First-principles data

| Crystal | Space group | Functional | Result |
|---|---|---|---|
| ZrSn2O6 | R-3m | r2SCAN+rVV10 | unit cell volume (hexagonal axes, 27 atoms) 321.8 Å³ |
| yttrium molybdenum nitride YMoN$_{3}$ | No. 40 | DFT (r2SCAN) | unit cell volume 292.2 Å³; number of atoms in the cell 20 |
| LiZn6Al17Te32 | P2 | hybrid DFT (HSE06) | unit cell volume (Z = 1) 1744 Å³ |
| thortveitite (Sc$_{2}$Si$_{2}$O$_{7}$) | - | PET-MAD-S 1.6 (machine-learned potential) | unit cell volume (22 atoms) 253.4 Å³ |
| La$_{6}$Au$_{2}$Zn intermetallic | No. 71 | DFT (r2SCAN) | unit cell volume 1119 Å³; number of atoms in the cell 36 |
| Nb$_{8}$Co$_{3}$Zn intermetallic | No. 21 | DFT (PBE) | unit cell volume 385.4 Å³; number of atoms in the cell 24; volume per atom 16.06 Å³ |
| Al2GaP3 | P3m1 | r2SCAN+D3(BJ) | unit cell volume (6 atoms) 120.9 Å³ |
| Ra$_{2}$PoO | No. 129 | r2SCAN+rVV10 | unit cell volume (8 atoms) 285.1 Å³ |
| MgCd3S4 | R3m | vdW-DF-C09 | unit cell volume (hexagonal axes) 589.5 Å³; number of atoms in the cell 24 |
| Sb$_{2}$Se | No. 11 | r2SCAN+rVV10 | unit cell volume (Z = 2) 175.6 Å³ |
| NaBC | No. 194 | DFT (r2SCAN) | unit cell volume (6 atoms) 57.06 Å³; volume per atom 9.510 Å³ |
| Zn2MoO4(TeO3) | P21 | hybrid DFT (HSE06) | unit cell volume 321.2 Å³; number of atoms in the cell 22 |
| Zn$_{11}$Tl intermetallic | No. 141 | DFT (r2SCAN) | unit cell volume (48 atoms) 773.3 Å³ |
| NiAgIn4 | P4/mmm | HISS | unit cell volume 129.0 Å³; number of atoms in the cell 6 |
| magnesium zinc nitride Mg$_{5}$ZnN$_{4}$ | No. 59 | hybrid DFT (HSE06) | unit cell volume 242.6 Å³; number of atoms in the cell 20 |
| Y$_{4}$TiAl$_{5}$ intermetallic | No. 123 | DFT (PBEsol) | unit cell volume 212.4 Å³; number of formula units Z 1 |
| θ-TaN | P-6m2 | DFT (PBEsol) | unit cell volume 21.26 Å³; number of formula units Z 1; volume per atom 10.63 Å³ |
| potassium copper antimonide K$_{5}$CuSb$_{2}$ | No. 166 | DFT (PBEsol) | unit cell volume (hexagonal axes, 24 atoms) 832.3 Å³ |
| PdNiGeSi | Pm | DFT (PBEsol) | unit cell volume 110.5 Å³; number of atoms in the cell 8 |
| lanthanum magnesium palladium germanide La$_{2}$MgPd$_{4}$Ge$_{3}$ | No. 115 | DFT (r2SCAN) | unit cell volume 197.4 Å³; number of formula units Z 1; volume per atom 19.74 Å³ |
| C$_{10}$H$_{12}$N$_{2}$O$_{4}$ | No. 2 | r2SCAN+D3(BJ) | unit cell volume (28 atoms) 239.3 Å³ |
| TaSr$_{2}$LiN$_{3}$F | No. 61 | DFT (r2SCAN) | unit cell volume (Z = 8) 959.4 Å³ |
| CaZn2AlSi | Imm2 | r2SCAN+rVV10 | unit cell volume (Z = 2) 180.5 Å³ |
| MgInN | P4/nmm | r2SCAN+rVV10 | unit cell volume 107.2 Å³; number of atoms in the cell 6 |